Calculated properties

* RbTaWO6 (rubidium tantalum tungsten oxide) [Ima2]: r2SCAN highest phonon frequency 975 cm-1, highest longitudinal phonon frequency at gamma 975 cm-1, mean phonon frequency 348 cm-1, Debye temperature of the mean phonon frequency 668 K, widest phonon gap 34 cm-1, zero point energy 64.7 meV/atom
* C26H48N2O4 [P-1]: r2SCAN+rVV10 theoretical band gap 3.44 eV